DFT results

BaSrGa2Si2 (space group Pmm2) by WC (remark: doubtful: it includes the strain energy of another functional's geometry) -> mixing energy relative to SrGaSi and BaGaSi in the P-6m2 structure 6.331 meV per atom